MnFe<sub>6</sub>Co in P4/mmm, no. 123 (-1.5% uniaxial strain along [001]) was studied in GGA-PBEsol, where its ⟨ε<sub>⊥</sub>⟩ equals 0.536 %. Zn7HgSe7Te in P3m1 (-2% uniaxial strain along [0001]) was studied in HSE, where its ⟨ε<sub>⊥</sub>⟩ equals 0.531 %.